DFT results

## BeTaSi (No. 194)
DFT-PBEsol results
frequency of the lowest Γ-point optical mode (negative values denote imaginary frequencies): 112.9 1/cm
αV/3 (300 K): 7.899 ppm/K
mean Gruneisen parameter ⟨γ⟩ (300 K): 1.758
heat capacity Cp at room temperature: 59.43 J/(mol K)
S(298.15 K): 65.40 J/(mol K)